Calculated properties

formula  symmetry  functional  volume of the unit cell (Z = 2) [Å³]  volume per atom [Å³]
Sc3Se2S2  C2/m  r2SCAN meta-GGA  298.1  21.29